DFT results

Q: What does r2SCAN+rVV10 give for Cs2Tl2HgSe4 (P-1)?
A: The average Bader volume of Cs is 36.5 Å3, the average Bader volume of Tl is 34.5 Å3, the average Bader volume of Hg is 29.8 Å3 and the average Bader volume of Se is 35.1 Å3.

Q: What does r²SCAN give for NpCo2GeC (Cmcm)?
A: The average Bader volume of Np is 18.3 Å3, the average Bader volume of Co is 12.1 Å3, the average Bader volume of Ge is 15.6 Å3 and the average Bader volume of C is 10.9 Å3.